Simulation summary

Formula; Symmetry; Functional; Result
Li2V2Se5S; P1; r2SCAN; conventional cell volume (10 atoms) 253.7 Å³
face-centered cubic elemental lead; -; r2SCAN, at 300 K with vibrations; unit cell volume (4 atoms) 128.2 Å³